DFT results

## P63/mmc Nb4AlC3(0001) on P63/mmc Cd(0001)
r²SCAN+rVV10 results
work per unit area to separate the interface into two free surfaces: 2.69 J/m^2
shortest nearest-neighbor distance across the interface: 2.83 Å
work function difference (Nb$_{4}$AlC$_{3}$ minus Cd): 0.74 eV

## FeAl$_{3}$Si$_{2}$(110) [Pbcn]/SiS$_{2}$(100) [Ibam]
r²SCAN+rVV10 results
remark: this method failed a lab check: work of separation
work per unit area to separate the interface into two free surfaces: 0.140 J/m^2

## RbHoS$_{2}$(10$\bar{1}$4) [R$\bar{3}$m]/Lu$_{2}$SiO$_{5}$(11$\bar{1}$) [C2/c]
r²SCAN+rVV10 results
work per unit area to separate the interface into two free surfaces: 1.26 J/m^2
shortest nearest-neighbor distance across the interface: 2.24 Å
interface dipole (ID): 0.12 eV

## F-43m ZnSe(110) on Amm2 BaTiO3(010)
r²SCAN+rVV10 results
work per unit area to separate the interface into two free surfaces: 1.04 J/m^2
shortest nearest-neighbor distance across the interface: 2.01 Å
interface dipole (ID): 1.83 eV

## Sr$_{3}$P$_{2}$O$_{8}$(0001) [R$\bar{3}$m]/La$_{2}$O$_{3}$(0001) [P$\bar{3}$m1]
r²SCAN+rVV10 results
work per unit area to separate the interface into two free surfaces: 0.65 J/m^2
shortest nearest-neighbor distance across the interface: 2.47 Å
interface dipole (ID): -2.03 eV

## YScO$_{3}$(100) [Pnma]/K$_{3}$OI(100) [Pm$\bar{3}$m]
r²SCAN+rVV10 results
work per unit area to separate the interface into two free surfaces: 1.35 J/m^2
shortest nearest-neighbor distance across the interface: 2.19 Å
interface dipole (ID): 3.13 eV

## MgV$_{2}$O$_{6}$(001) [C2/m]/Ca$_{3}$GeO(100) [Imma]
r²SCAN+rVV10 results
work per unit area to separate the interface into two free surfaces: 1.60 J/m^2
shortest nearest-neighbor distance across the interface: 2.25 Å
interface dipole (ID): 2.37 eV

## P42/mnm TaO2(110) on Pmc21 InGaN2(110) [wurtzite (10-10)]
r²SCAN+rVV10 results
remark: this method failed a lab check: work of separation
work per unit area to separate the interface into two free surfaces: 2.23 J/m^2

## GeO$_{2}$(100) [P4$_{2}$/mnm]/WSe$_{2}$(0001) [P6$_{3}$/mmc]
r²SCAN+rVV10 results
work per unit area to separate the interface into two free surfaces: 0.32 J/m^2
shortest nearest-neighbor distance across the interface: 3.13 Å
interface dipole (ID): 0.56 eV

## C2/c VS4(11-1) on Pnma MoO3(100)
r²SCAN+rVV10 results
work per unit area to separate the interface into two free surfaces: 0.252 J/m^2
shortest nearest-neighbor distance across the interface: 2.85 Å
interface dipole (ID): -1.86 eV

## C2/c Y2SiO5(10-1) on Pnma Ca2GeO4(101)
r²SCAN+rVV10 results
work per unit area to separate the interface into two free surfaces: 1.64 J/m^2
shortest nearest-neighbor distance across the interface: 2.15 Å
interface dipole (ID): 3.10 eV

## P4/mmm FePt(101) on P-3m1 CaMg2Bi2(0001)
r²SCAN+rVV10 results
remark: this method failed a lab check: work of separation
work per unit area to separate the interface into two free surfaces: 1.82 J/m^2

## BAs(110) [F$\bar{4}$3m]/CuInSe$_{2}$(110) [I$\bar{4}$2d]
r²SCAN+rVV10 results
work per unit area to separate the interface into two free surfaces: 0.93 J/m^2
shortest nearest-neighbor distance across the interface: 2.03 Å
interface dipole (ID): 0.34 eV

## Na$_{2}$S(111) [Fm$\bar{3}$m]/PbTiO$_{3}$(100) [P4mm]
r²SCAN+rVV10 results
work per unit area to separate the interface into two free surfaces: 1.06 J/m^2
shortest nearest-neighbor distance across the interface: 2.30 Å
interface dipole (ID): -0.903 eV

## Ta-terminated TaN(0001) (ε-TaN structure) with a Mg(0001) overlayer
r²SCAN+rVV10 results
remark: this method failed its lab check
reversible work per unit area to separate the interface into two free surfaces: 3.28 J/m^2
W$_{ad}$ (capped at 2γ_metal): 1.33 J/m^2
Young contact angle θ$_{Y}$: 0 °

## TiW(100) [Fd$\bar{3}$m] [bcc (100)]/ZrSiO$_{4}$(110) [I4$_{1}$/amd]
r²SCAN+rVV10 results
remark: this method failed a lab check: work of separation
work per unit area to separate the interface into two free surfaces: 1.66 J/m^2

## AlB$_{2}$(0001) [P6/mmm]/HfTe$_{2}$(0001) [P$\bar{3}$m1]
r²SCAN+rVV10 results
work per unit area to separate the interface into two free surfaces: 0.406 J/m^2
shortest nearest-neighbor distance across the interface: 3.39 Å
work function difference (AlB$_{2}$ minus HfTe$_{2}$): 1.21 eV

## Zr$_{3}$Si(100) [P4$_{2}$/n]/Sr$_{2}$ZnN$_{2}$(001) [I4/mmm]
r²SCAN+rVV10 results
remark: this method failed a lab check: work of separation
work per unit area to separate the interface into two free surfaces: 2.16 J/m^2

## BN(0001) [P6$_{3}$/mmc]/CaMg$_{2}$Sb$_{2}$(10$\bar{1}$1) [P$\bar{3}$m1]
r²SCAN+rVV10 results
work per unit area to separate the interface into two free surfaces: 0.298 J/m^2
shortest nearest-neighbor distance across the interface: 2.90 Å
interface dipole (ID): -0.574 eV

## Mg$_{3}$P$_{2}$O$_{8}$(011) [P2$_{1}$/c]/HfZrO$_{4}$(10$\bar{2}$) [P2$_{1}$] [ferroelectric hafnia (210)]
r²SCAN+rVV10 results
work per unit area to separate the interface into two free surfaces: 1.27 J/m^2
shortest nearest-neighbor distance across the interface: 1.90 Å
interface dipole (ID): -0.255 eV

## C-terminated WC(0001) (tungsten carbide structure) with an Ag(111) overlayer
r²SCAN+rVV10 results
reversible work per unit area to separate the interface into two free surfaces: 2.53 J/m^2
W$_{ad}$ (capped at 2γ_metal): 2.48 J/m^2
Young contact angle θ$_{Y}$: 0 °
interfacial distance: 1.85 Å

## Ta$_{2}$N(10$\bar{1}$0) [P$\bar{3}$1m]/ZnSiN$_{2}$(010) [Pna2$_{1}$]
r²SCAN+rVV10 results
remark: this method failed a lab check: work of separation
work per unit area to separate the interface into two free surfaces: 3.70 J/m^2

## ReB$_{2}$(10$\bar{1}$0) (rhenium diboride structure) with a TiN(001) overlayer
r²SCAN+rVV10 results
reversible work per unit area to separate the interface into two free surfaces: 2.46 J/m^2
W$_{ad}$ (capped at 2γ_metal): 2.46 J/m^2
Young contact angle θ$_{Y}$: 68 °
interfacial distance: 2.18 Å

## Pm-3m ScPt3(111) on P3121 AlAsO4(0001)
r²SCAN+rVV10 results
remark: this method failed a lab check: work of separation
work per unit area to separate the interface into two free surfaces: 1.32 J/m^2